First-principles data

When N2 O1 Zr2 (P1, No. 1) is calculated with r2SCAN, the average QTAIM atomic volume of Zr is 10.9 Å³, the average QTAIM atomic volume of O is 13.3 Å³ and the average QTAIM atomic volume of N is 15.0 Å³.
We ran r2SCAN+rVV10 on Br2 Ga2 I4 Zr1 (C2/m, No. 12) and found that its average QTAIM atomic volume of Ga is 28.8 Å³, its average QTAIM atomic volume of Zr is 13.7 Å³, its average QTAIM atomic volume of I is 45.8 Å³ and its average QTAIM atomic volume of Br is 37.9 Å³.
When Ti3FeAl3Ge2 (P-62m) is calculated with r2SCAN, the average QTAIM atomic volume of Ti is 11.3 Å³, the average QTAIM atomic volume of Fe is 26.3 Å³, the average QTAIM atomic volume of Al is 8.0 Å³ and the average QTAIM atomic volume of Ge is 26.3 Å³.
When the Sc-Mg-Ag compound ScMgAg4 (C2/m, No. 12) is calculated with r2SCAN, the average QTAIM atomic volume of Sc is 11.4 Å³, the average QTAIM atomic volume of Mg is 6.2 Å³ and the average QTAIM atomic volume of Ag is 22.9 Å³.
We ran r2SCAN on TiCuIn (Cmcm) and found that its average QTAIM atomic volume of Ti is 12.6 Å³, its average QTAIM atomic volume of Cu is 15.6 Å³ and its average QTAIM atomic volume of In is 21.0 Å³.
We ran r2SCAN on ZrV2O7 (Pa-3) and found that its average QTAIM atomic volume of Zr is 10.2 Å³, its average QTAIM atomic volume of V is 7.8 Å³ and its average QTAIM atomic volume of O is 18.8 Å³.
When Hf2N2S (Immm) is calculated with r2SCAN, the average QTAIM atomic volume of Hf is 11.3 Å³, the average QTAIM atomic volume of N is 14.9 Å³ and the average QTAIM atomic volume of S is 30.4 Å³.
When the hafnium nickel silicide HfNi5Si (P4/mmm, No. 123) is calculated with r2SCAN, the average QTAIM atomic volume of Hf is 12.0 Å³, the average QTAIM atomic volume of Ni is 12.8 Å³ and the average QTAIM atomic volume of Si is 10.8 Å³.
When CaAl12Si4O27 (P-3) is calculated with r2SCAN, the average QTAIM atomic volume of Ca is 12.2 Å³, the average QTAIM atomic volume of Al is 3.2 Å³, the average QTAIM atomic volume of Si is 2.6 Å³ and the average QTAIM atomic volume of O is 12.2 Å³.
We ran r2SCAN+U on KAgPu2Cl8 (P2/m) and found that its average QTAIM atomic volume of K is 21.0 Å³, its average QTAIM atomic volume of Ag is 20.8 Å³, its average QTAIM atomic volume of Pu is 21.1 Å³ and its average QTAIM atomic volume of Cl is 34.5 Å³.
When C18H14N4O2S (P-1, No. 2) is calculated with r2SCAN+rVV10, the average QTAIM atomic volume of C is 9.9 Å³, the average QTAIM atomic volume of H is 6.2 Å³, the average QTAIM atomic volume of O is 16.3 Å³, the average QTAIM atomic volume of N is 12.4 Å³ and the average QTAIM atomic volume of S is 23.7 Å³.
We ran r2SCAN on the palladium tin antimonide Pd2SnSb (Pbcm, No. 57) and found that its average QTAIM atomic volume of Pd is 19.1 Å³, its average QTAIM atomic volume of Sn is 20.6 Å³ and its average QTAIM atomic volume of Sb is 22.5 Å³.
We ran r2SCAN on the lithium gold antimonide LiAuSb (F-43m, No. 216) and found that its average QTAIM atomic volume of Li is 3.8 Å³, its average QTAIM atomic volume of Au is 30.4 Å³ and its average QTAIM atomic volume of Sb is 30.6 Å³.
We ran r2SCAN on Ca2AuIn7 (P-4m2) and found that its average QTAIM atomic volume of Ca is 17.1 Å³, its average QTAIM atomic volume of Au is 29.5 Å³ and its average QTAIM atomic volume of In is 29.0 Å³.
We ran r2SCAN+rVV10 on the cesium gallium selenide Cs3GaSe3 (P21/c, No. 14) and found that its average QTAIM atomic volume of Cs is 39.3 Å³, its average QTAIM atomic volume of Ga is 14.4 Å³ and its average QTAIM atomic volume of Se is 42.1 Å³.
We ran r2SCAN+rVV10 on C14H18O8 (P21, No. 4) and found that its average QTAIM atomic volume of C is 7.9 Å³, its average QTAIM atomic volume of H is 6.2 Å³ and its average QTAIM atomic volume of O is 15.9 Å³.
When BaCoTeO6 (C2) is calculated with r2SCAN+U, the average QTAIM atomic volume of Ba is 25.7 Å³, the average QTAIM atomic volume of Co is 6.8 Å³, the average QTAIM atomic volume of Te is 8.7 Å³ and the average QTAIM atomic volume of O is 14.7 Å³.
We ran r2SCAN on the scandium gold nitride Sc3AuN (R-3c, No. 167) and found that its average QTAIM atomic volume of Sc is 11.0 Å³, its average QTAIM atomic volume of Au is 36.6 Å³ and its average QTAIM atomic volume of N is 14.4 Å³.
When the Co-Sn-Bi compound CoSn4Bi (C2/c, No. 15) is calculated with r2SCAN, the average QTAIM atomic volume of Co is 13.8 Å³, the average QTAIM atomic volume of Sn is 27.5 Å³ and the average QTAIM atomic volume of Bi is 33.1 Å³.
We ran r2SCAN on the Ba-Cu-Au compound Ba3CuAu2 (Pnma, No. 62) and found that its average QTAIM atomic volume of Ba is 32.4 Å³, its average QTAIM atomic volume of Cu is 22.7 Å³ and its average QTAIM atomic volume of Au is 40.5 Å³.
When the Sc-Pd-Au compound Sc2Pd3Au2 (C2/m, No. 12) is calculated with r2SCAN, the average QTAIM atomic volume of Sc is 10.2 Å³, the average QTAIM atomic volume of Pd is 17.9 Å³ and the average QTAIM atomic volume of Au is 21.9 Å³.
When Au1 Sc4 Se2 Te1 (P2/m, No. 10) is calculated with r2SCAN, the average QTAIM atomic volume of Au is 33.5 Å³, the average QTAIM atomic volume of Sc is 11.7 Å³, the average QTAIM atomic volume of Te is 35.7 Å³ and the average QTAIM atomic volume of Se is 30.1 Å³.
When SrTiGe3 (P63/mmc) is calculated with r2SCAN, the average QTAIM atomic volume of Sr is 18.0 Å³, the average QTAIM atomic volume of Ti is 11.7 Å³ and the average QTAIM atomic volume of Ge is 25.1 Å³.
When the aluminum chromium oxide Al2CrO5 (C2/c, No. 15) is calculated with r2SCAN+U, the average QTAIM atomic volume of Al is 3.2 Å³, the average QTAIM atomic volume of Cr is 6.8 Å³ and the average QTAIM atomic volume of O is 11.9 Å³.